| compound | symmetry | method | signed inversion gap at the G0W0 level (negative when bands are inverted) [eV] | energy margin of the topological classification (G0W0) [eV] |
|---|---|---|---|---|
| Al2SnTe | I-42d | G0W0 from HSE06 with spin-orbit coupling | 1.79 | 1.79 |